Compound & Symmetry & Method & Result \\
\hline
KBeAcF6 & P21/m & r²SCAN & number of 2p electrons per fluorine atom in filled states 5.6; occupied F 2p band center relative to the valence band maximum -1.13 eV \\
PtCs$_{2}$I$_{2}$Br$_{4}$ & #139 & r2SCAN+rVV10 & number of 4p electrons per bromine atom in filled states 5.4; occupied Br 4p band center relative to the valence band maximum -2.02 eV \\
Al$_{2}$GaRh$_{2}$FeHf$_{3}$ & #44 & r²SCAN & number of 4s electrons per gallium atom in filled states 1.1; centre of gravity of the occupied Ga 4s states with respect to the Fermi energy -6.96 eV; number of 4p electrons per gallium atom in filled states 2.4; centre of gravity of the occupied Ga 4p states with respect to the Fermi energy -3.02 eV; number of 3p electrons per aluminum atom in filled states 2.3; centre of gravity of the occupied Al 3p states with respect to the Fermi energy -3.01 eV \\
HfEuSi$_{2}$O$_{7}$ & #5 & r²SCAN & number of 3p electrons per silicon atom in filled states 0.8; occupied Si 3p band center relative to the valence band maximum -8.66 eV; number of 2p electrons per oxygen atom in filled states 4.8; occupied O 2p band center relative to the valence band maximum -6.97 eV \\
güggenite (MgCu$_{2}$O$_{3}$) & - & r²SCAN & number of 3d electrons per copper atom in filled states 9.3; occupied Cu 3d band center relative to the valence band maximum -2.27 eV; number of 2p electrons per oxygen atom in filled states 5.3; occupied O 2p band center relative to the valence band maximum -3.70 eV \\
ZrInBa$_{2}$O$_{6}$ & #225 & r²SCAN & number of 5p electrons per barium atom in filled states 5.9; centre of gravity of the occupied Ba 5p states with respect to the Fermi energy -10.52 eV; number of 5s electrons per indium atom in filled states 0.5; centre of gravity of the occupied In 5s states with respect to the Fermi energy -4.81 eV; number of 5p electrons per indium atom in filled states 0.7; centre of gravity of the occupied In 5p states with respect to the Fermi energy -2.92 eV \\
PuPbBa$_{2}$S$_{5}$ & #36 & r2SCAN+rVV10 & number of 5p electrons per barium atom in filled states 6.0; centre of gravity of the occupied Ba 5p states with respect to the Fermi energy -12.88 eV; number of 6s electrons per lead atom in filled states 1.9; centre of gravity of the occupied Pb 6s states with respect to the Fermi energy -7.15 eV; number of 6p electrons per lead atom in filled states 1.7; number of 6d electrons per plutonium atom in filled states 2.3 \\
Nb$_{4}$LaO$_{6}$ & #123 & r²SCAN & number of 2p electrons per oxygen atom in filled states 4.9; centre of gravity of the occupied O 2p states with respect to the Fermi energy -6.42 eV \\